Simulation summary

At the r²SCAN level, the (103) surface of Li2SiN4S (I-4) (remark: may be polar) shows a γ<sub>surf</sub> of 1.98 J/m2.
At the r2SCAN with spin–orbit coupling level, holes in C<sub>8</sub>H<sub>10</sub>CdK<sub>2</sub>N<sub>2</sub> (C2/c, monoclinic) shows a Seebeck coefficient at 300 K and a carrier concentration of 1e+18 cm⁻³ of 674 uV/K, a Seebeck coefficient at 300 K and a carrier concentration of 1e+19 cm⁻³ of 476 uV/K, a Seebeck coefficient at 300 K and a carrier concentration of 1e+20 cm⁻³ of 276 uV/K and a Seebeck coefficient at 300 K and a carrier concentration of 1e+21 cm⁻³ of 67 uV/K.
According to r2SCAN+rVV10, Fr<sub>5</sub>InCl<sub>6</sub> (C2/m, monoclinic) has an E<sub>f</sub> of -1.99 eV per atom.
According to r²SCAN, ScFe<sub>2</sub>Si<sub>2</sub> (I4/mmm, tetragonal) has a Sc 3d PDOS at E<sub>F</sub> (states/eV/Sc atom) of 0.45, a Fe 3d PDOS at E<sub>F</sub> (states/eV/Fe atom) of 0.42 and a Si 3p PDOS at E<sub>F</sub> (states/eV/Si atom) of 0.15.
According to r2SCAN+rVV10, FrScPo<sub>2</sub> (P6<sub>3</sub>/mmc, hexagonal) has a calculated smallest direct band-gap energy E<sub>g</sub>,dir of 1.15 eV, a calculated E<sub>g</sub> (with SOC) of 0.15 eV and a calculated direct gap E<sub>g</sub>,dir with spin-orbit coupling included of 0.37 eV.
At the HSE level, InAl3N3Sb (P3m1) shows a lowest ω<sub>opt</sub>(Γ) (< 0 if imaginary) of 24.81 cm-1.
According to HSE, the (11-1) surface of Sr<sub>3</sub>Ta<sub>2</sub>O<sub>8</sub> (C2/c, monoclinic) (terminated by Sr (out of SrO) over O (out of SrO) and O, from the bulk band edges) has a surface electron affinity (EA) of 0.12 eV.
According to r²SCAN, BeGeN<sub>2</sub> (Pna2<sub>1</sub>, orthorhombic) has an energy spacing of the two uppermost valence bands of 0.00 eV.
At the HSE level, BaSr<sub>5</sub>SSe<sub>3</sub>Te<sub>2</sub> (Cm, monoclinic) (remark: without LO-TO splitting) shows a highest-frequency Γ mode without LO–TO splitting of 191 cm-1.
At the r²SCAN level, FeRh<sub>4</sub>Zn<sub>2</sub>Ga (P4/mmm, tetragonal) shows a 3d orbital population per Fe atom (occupied states) of 6.4, an occupied Fe 3d band center relative to the Fermi level of -3.72 eV, a 4d orbital population per Rh atom (occupied states) of 8.6, an occupied Rh 4d band center relative to the Fermi level of -2.39 eV, a 3d orbital population per Zn atom (occupied states) of 10 and an occupied Zn 3d band center relative to the Fermi level of -6.98 eV.
At the r2SCAN+rVV10 level, C<sub>10</sub>H<sub>8</sub>Br<sub>2</sub>N<sub>2</sub>Pb (C2/c, monoclinic) shows an electric field gradient V<sub>zz</sub> at Br of -9.21 ×10²¹ V/m², a Br-site field-gradient asymmetry parameter of 0.82, a size of the Br NMR quadrupolar coupling C<sub>Q</sub> of 68.7 MHz and a highest zero-field quadrupole resonance frequency of the Br nuclei of 38.0 MHz.
At the r2SCAN with spin–orbit coupling level, Mn<sub>2</sub>Co<sub>2</sub>NiPtAl<sub>2</sub> (P-4m2, tetragonal) shows a Ni orbital magnetic moment (spin quantization axis along c) of 0.026 Bohr magnetons, a Pt orbital magnetic moment (spin quantization axis along c) of 0.027 Bohr magnetons, a Ni orbital magnetic moment (spin quantization axis along a) of 0.027 Bohr magnetons and a Pt orbital magnetic moment (spin quantization axis along a) of 0.029 Bohr magnetons.
According to r²SCAN, a neutral vacancy on the oxygen sublattice (V<sub>O</sub>) in ZrSi<sub>2</sub>O<sub>6</sub> (C2/c, monoclinic) (at the O-rich extreme) has a ΔE<sub>f</sub> of 5.77 eV.
At the optB86b-vdW level, the (010) surface of strontium metasilicate (Pna2<sub>1</sub>, orthorhombic) (film thickness 16.9 Å) shows a surface electron affinity (EA) of 1.96 eV.
At the r2SCAN+rVV10 level, MgS(100) (Fm-3m) on top of Ba<sub>2</sub>ZrS<sub>4</sub>(001) (I4/mmm) shows an ideal work of separation (W<sub>sep</sub>) of 0.451 J/m2, a d<sub>min</sub> (film–substrate) of 2.68 angstrom and an interfacial dipole shift of 0.831 eV.
At the GFN1-xTB (tight binding) level, In<sub>5</sub>P<sub>2</sub>As<sub>2</sub>Sb (C2, monoclinic) shows a Hill-averaged shear modulus G<sub>H</sub> of 15.81 GPa, an E<sub>VRH</sub> of 43.36 GPa, a Hill-averaged Poisson ratio of 0.371, an empirically predicted hardness H<sub>V</sub> of 2.387 GPa, a polycrystalline longitudinal elastic wave velocity v<sub>l</sub> of 3.816 km s⁻¹ and an aggregate shear-wave velocity V<sub>S</sub> of 1.727 km s⁻¹.
According to r²SCAN, YbP<sub>5</sub> (P2<sub>1</sub>/m, monoclinic) has a plasma frequency ω<sub>p</sub> of 1.10 eV, a Fermi-surface rms average of v<sub>F</sub> of 1.13 ×10⁵ m/s, a ρ<sub>0</sub> × λ of 69.9 ×10⁻¹⁶ Ω m², a minimum plasma frequency of 0.88 eV, an ω<sub>p</sub>,max of 1.44 eV and a ρλ along the most favorable axis of 47.3 ×10⁻¹⁶ Ω m².
At the r²SCAN level, Fe3Pt (Fm-3m) shows a log-log slope of magnetic moment versus volume of 0.40.
According to r²SCAN, CaNi<sub>2</sub>Ga<sub>2</sub> (P4/nmm, tetragonal) has a plasma frequency ω<sub>p</sub> of 4.78 eV, a Fermi-surface rms average of v<sub>F</sub> of 4.94 ×10⁵ m/s, a ρ<sub>0</sub> × λ of 11.3 ×10⁻¹⁶ Ω m², a minimum plasma frequency of 3.75 eV, an ω<sub>p</sub>,max of 5.22 eV and a ρλ along the most favorable axis of 9.30 ×10⁻¹⁶ Ω m².
According to r2SCAN+U, CsBiCuF6 (P1) has a μ_Cu of 0.79 Bohr magnetons.
At the r2SCAN+rVV10 level, palladium sulfite (C2/m, monoclinic) shows an electron effective mass of 1.20 mₑ.
According to r2SCAN+rVV10, Li<sub>2</sub>Pb<sub>5</sub>Cl<sub>12</sub> (C2/m, monoclinic) has a net magnetic moment μ of 0.00 μB/atom.
At the r²SCAN level, Sr<sub>3</sub>Au<sub>2</sub>Sn<sub>3</sub> (Cmcm, orthorhombic) shows an elastic constant C<sub>11</sub> of 102 GPa, an elastic constant C<sub>12</sub> of 31.0 GPa, an elastic constant C<sub>13</sub> of 36.6 GPa, an elastic constant C<sub>22</sub> of 85.7 GPa, an elastic constant C<sub>23</sub> of 26.6 GPa and an elastic constant C<sub>33</sub> of 82.0 GPa.
According to r²SCAN, YbHfP<sub>2</sub> (R-3m, rhombohedral) has a DOS at the Fermi level of 0.39 per eV per atom.
According to r²SCAN, LaGeTaO<sub>6</sub> (P4<sub>2</sub>nm, tetragonal) has an electron effective mass of 1.40 mₑ.
At the r²SCAN level, migration of the Na<sub>Zn</sub>–V<sub>Zn</sub> pair in zinc-blende ZnSe (-3 charge state) (remark: The guest and the vacancy have formal charges of one sign, so they may repel, and be kept together only by the definition; In r2SCAN a form with the empty site further from the guest, or the host further rearranged, lies up to 0.2 eV below the lowest compact form; The r2SCAN search in 128 sites also met a path whose top is at only about 1.0 eV) shows a three-dimensional migration energy of 1.20 eV.
According to r2SCAN+rVV10, SiC<sub>2</sub>N<sub>4</sub>(100) (Pn-3m) on top of BaZrO<sub>3</sub>(100) (Pm-3m) has a d<sub>min</sub> (film–substrate) of 1.63 angstrom and an interfacial dipole shift of 2.60 eV.
According to r2SCAN+rVV10 with HSE06 band edges, KF(100) (Fm-3m) with a TaRu(101) (P4/mmm) overlayer, lattice match 2 (remark: this method failed a lab check: a barrier's change between two metals on one substrate) has a φ<sub>Bn</sub> of 1.34 eV and a φ<sub>Bp</sub> of 7.06 eV.
At the r²SCAN level, Sr<sub>2</sub>Pd<sub>3</sub>Sb (R-3m, rhombohedral) shows a size of the Pd NMR quadrupolar coupling C<sub>Q</sub> of 109 MHz, a highest zero-field quadrupole resonance frequency of the Pd nuclei of 32.0 MHz, an electric field gradient V<sub>zz</sub> at Sb of 16.0 ×10²¹ V/m², a Sb-site field-gradient asymmetry parameter of 0.00, a size of the Sb NMR quadrupolar coupling C<sub>Q</sub> of 210 MHz and a highest zero-field quadrupole resonance frequency of the Sb nuclei of 63.0 MHz.
According to r²SCAN, CuAu-ordered InGaP2 (P-4m2) has a Debye temperature Θ<sub>D</sub> from the average sound velocity of 364.1 K.
According to LDA, Zr<sub>5</sub>NiZn<sub>4</sub> (P4/mmm, tetragonal) ((001) plane strained biaxially by +1.6%) (remark: doubtful: the average over energy may be far from the value at the Fermi level itself, and can even change the other way) has a density of states within about 0.2 eV of the Fermi energy of 0.795 states/eV per atom.
According to r2SCAN+rVV10, MgTe<sub>2</sub>(100) (Pa-3) on top of BN(100) (F-43m) has an ideal work of separation (W<sub>sep</sub>) of 0.920 J/m2, a d<sub>min</sub> (film–substrate) of 2.05 angstrom and an interfacial dipole shift of -1.18 eV.